DFT results

Calculations on HgIn2S4 in Fd-3m with r2SCAN meta-GGA yield a unit cell volume of 1310 Å³ and a number of atoms in the cell of 56. With PET-OMat-S (machine-learned potential), we obtain for Hf3N4 in No. 166 a unit cell volume (hexagonal axes, Z = 3) of 253.5 Å³. With DFT (PBEsol), we obtain for Sr4In6O12S in No. 217 a unit cell volume (46 atoms) of 1019 Å³ and a volume per atom of 22.15 Å³. With r2SCAN meta-GGA, we obtain for LuNiAl2 in No. 63 a unit cell volume (16 atoms) of 268.3 Å³ and a volume per atom of 16.77 Å³. Calculations on CdCl2 in P3m1 with r2SCAN+D3(BJ)-ATM yield a volume of the unit cell of 225.4 Å³ and a number of atoms in the cell of 9. Calculations on SrCa3Se4 in No. 221 with PET-OMAD-S (machine-learned potential) yield a unit cell volume of 211.8 Å³ and a number of formula units Z of 1. Calculations on MgHg3Se4 in No. 215 with r2SCANh yield a conventional cell volume of 227.8 Å³ and a number of formula units Z of 1. Calculations on Li2CuAs in No. 194 with DFT (PBEsol) yield a cell volume V (Z = 2) of 116.6 Å³ and a volume per atom of 14.58 Å³. With DFT (PBE), we obtain for Sr2ZrTiO6 in No. 99 a volume of the unit cell of 135.9 Å³, a number of atoms in the cell of 10 and a volume per atom of 13.59 Å³. Calculations on Ta8Ni in I4/mmm with r2SCAN meta-GGA yield a cell volume V of 310.0 Å³ and a number of atoms in the cell of 18. Calculations on RbMnScS3 in No. 63 with r2SCAN meta-GGA yield a unit cell volume of 580.8 Å³ and a number of formula units Z of 4. With r2SCAN meta-GGA, we obtain for Mn3Co8Si5 in No. 221 a cell volume (Z = 1) of 173.0 Å³ and a volume per atom of 10.81 Å³. Calculations on WC in No. 225 with optB88-vdW yield a unit cell volume (8 atoms) of 85.34 Å³. Calculations on Sr2SnTiO6 in No. 38 with SevenNet-l3i5 (machine-learned potential) yield a unit-cell volume of 264.1 Å³ and a number of atoms in the cell of 20. With vdW-DF-cx, we obtain for Sc2Mg2N in No. 166 a unit-cell volume (hexagonal axes, Z = 3) of 277.3 Å³. Calculations on Na2LiRhH6 in No. 225 with DFT (PBEsol) yield a unit cell volume of 371.0 Å³ and a number of formula units Z of 4. Calculations on GaAl3O6 in No. 146 with SevenNet-0+D3(BJ) (machine-learned potential) yield a unit cell volume (hexagonal axes) of 267.0 Å³ and a number of formula units Z of 3. With DFT-LDA, we obtain for Hf3Zr3GaBi2 in P-62m a volume of the conventional unit cell (Z = 1) of 191.6 Å³. Calculations on rock salt GaN in No. 225 with r2SCAN meta-GGA yield a conventional cell volume (8 atoms) of 75.31 Å³ and a volume per atom of 9.414 Å³. With DFT (PBEsol), we obtain for antifluorite Na2Te a volume of the conventional unit cell (12 atoms) of 380.3 Å³ and a volume per atom of 31.70 Å³. Calculations on hexagonal close-packed Ru with DFT (PBE) yield a unit cell volume of 27.44 Å³ and a number of atoms in the cell of 2. With r2SCAN meta-GGA, we obtain for YRh4P2 in P42/mnm a volume of the conventional unit cell of 210.0 Å³ and a number of formula units Z of 2. With r2SCAN meta-GGA, we obtain for 211 MAX phase Ti2AlC a unit-cell volume of 110.9 Å³ and a number of formula units Z of 2. Calculations on MgZrIrGa in F-43m with vdW-DF yield a unit-cell volume (16 atoms) of 277.7 Å³ and a volume per atom of 17.35 Å³. Calculations on RuIr2Co in No. 123 with r2SCAN meta-GGA (remark: doubtful) yield a conventional cell volume (4 atoms) of 53.08 Å³. With DFT (PBEsol), we obtain for Pb2Cd3ZnSe6 in No. 123 a cell volume V of 285.8 Å³, a number of formula units Z of 1 and a volume per atom of 23.82 Å³. Calculations on TiHfTaSe6 in No. 156 with rVV10 yield a volume of the unit cell (9 atoms) of 212.9 Å³. With DFT (PBEsol), we obtain for CaLaPd2As2 in No. 164 a unit cell volume of 127.3 Å³ and a number of formula units Z of 1. Calculations on ZnCN2 in No. 122 with r2SCAN meta-GGA yield a unit cell volume (32 atoms) of 417.6 Å³ and a volume per atom of 13.05 Å³. Calculations on PbZn4S5 in No. 119 with r2SCAN meta-GGA yield a volume of the conventional unit cell (Z = 2) of 441.2 Å³ and a volume per atom of 22.06 Å³. With MACE-MPA-0+D3(BJ) (machine-learned potential), we obtain for CdHgTe2 in No. 8 a cell volume V of 845.2 Å³, a number of atoms in the cell of 24 and a volume per atom of 35.22 Å³. With PBE+D3(BJ), we obtain for ZrPI in P3m1 a unit cell volume (Z = 1) of 78.77 Å³.